Calculated properties

## orthorhombic Li₂Si₃O₇ (lithium trisilicate) [Pbcm]
r2SCAN results
electronic permittivity: 2.36
ionic permittivity: 2.28
refractive index: 1.54
birefringence: 0.012
reflectance below the gap: 0.045
electronic polarisability: 10.7 Å³ per formula unit

## Bi4Ti3O12 [Pc], Al on Ti's site, site 2a at 0.58 0.25 0.36, in the growth that favours it most
r2SCAN with HSE06 band edges results
remark: further charges may be stable
formation energy with Fermi level at valence band top (charge +3): -0.38 eV
formation energy with Fermi level at valence band top (charge +2): 0.31 eV
formation energy with Fermi level at valence band top (charge +1): 0.96 eV
formation energy with Fermi level at valence band top (charge -1): 1.98 eV